Calculated properties

We ran r²SCAN+rVV10 on glassy GaInOx (Ga:In = 62:38) (remark: a learned potential made the glass) and found that its vibrational specific heat (harmonic, T = 100 K) is 0.185 J/(g K), its vibrational specific heat (harmonic, T = 150 K) is 0.272 J/(g K), its vibrational specific heat (harmonic, T = 200 K) is 0.340 J/(g K), its vibrational specific heat (harmonic, T = 250 K) is 0.390 J/(g K), its vibrational specific heat (harmonic, T = 300 K) is 0.428 J/(g K) and its vibrational specific heat (harmonic, T = 400 K) is 0.476 J/(g K).
We ran r²SCAN+rVV10 on glassy Hf0.42Si0.24Zr0.23Al0.11O1.94 (remark: a learned potential made the glass) and found that its vibrational specific heat (harmonic, T = 500 K) is 0.463 J/(g K) and its vibrational specific heat (harmonic, T = 600 K) is 0.483 J/(g K).
When glassy Ta0.5Zr0.3La0.2O2.15 is calculated with r²SCAN+rVV10 (remark: a learned potential made the glass), the vibrational specific heat (harmonic, T = 100 K) is 0.144 J/(g K), the vibrational specific heat (harmonic, T = 150 K) is 0.212 J/(g K), the vibrational specific heat (harmonic, T = 200 K) is 0.264 J/(g K), the vibrational specific heat (harmonic, T = 250 K) is 0.303 J/(g K), the vibrational specific heat (harmonic, T = 300 K) is 0.331 J/(g K) and the vibrational specific heat (harmonic, T = 400 K) is 0.368 J/(g K).
We ran r²SCAN on amorphous W50Mo31Si19 (remark: a learned potential made the glass) and found that its vibrational specific heat (harmonic, T = 100 K) is 0.118 J/(g K), its vibrational specific heat (harmonic, T = 150 K) is 0.150 J/(g K), its vibrational specific heat (harmonic, T = 200 K) is 0.166 J/(g K), its vibrational specific heat (harmonic, T = 250 K) is 0.176 J/(g K), its vibrational specific heat (harmonic, T = 300 K) is 0.181 J/(g K) and its vibrational specific heat (harmonic, T = 400 K) is 0.188 J/(g K).
We ran r²SCAN+rVV10 on glassy Si0.61Ga0.39O1.8 (remark: a learned potential made the glass; the cells have voids) and found that its vibrational specific heat (harmonic, T = 500 K) is 0.779 J/(g K) and its vibrational specific heat (harmonic, T = 600 K) is 0.823 J/(g K).
We ran r²SCAN+rVV10 on glassy hafnium silicon oxynitride (Si/(Hf+Si) = 0.23, N/(N+O) = 0.29) (remark: a learned potential made the glass) and found that its vibrational specific heat (harmonic, T = 100 K) is 0.119 J/(g K), its vibrational specific heat (harmonic, T = 150 K) is 0.176 J/(g K), its vibrational specific heat (harmonic, T = 200 K) is 0.222 J/(g K), its vibrational specific heat (harmonic, T = 250 K) is 0.258 J/(g K), its vibrational specific heat (harmonic, T = 300 K) is 0.286 J/(g K) and its vibrational specific heat (harmonic, T = 400 K) is 0.324 J/(g K).
When glassy hafnium barium aluminum oxynitride (Ba/(Hf+Ba+Al) = 0.19, Al/(Hf+Ba+Al) = 0.13, N/(N+O) = 0.31) is calculated with r²SCAN+rVV10 (remark: a learned potential made the glass), the vibrational specific heat (harmonic, T = 500 K) is 0.321 J/(g K) and the vibrational specific heat (harmonic, T = 600 K) is 0.332 J/(g K).
When glassy In0.06Sb0.13Se0.81 is calculated with r²SCAN+rVV10 (remark: a learned potential made the glass), the vibrational specific heat (harmonic, T = 100 K) is 0.215 J/(g K), the vibrational specific heat (harmonic, T = 150 K) is 0.249 J/(g K), the vibrational specific heat (harmonic, T = 200 K) is 0.264 J/(g K), the vibrational specific heat (harmonic, T = 250 K) is 0.272 J/(g K), the vibrational specific heat (harmonic, T = 300 K) is 0.276 J/(g K) and the vibrational specific heat (harmonic, T = 400 K) is 0.281 J/(g K).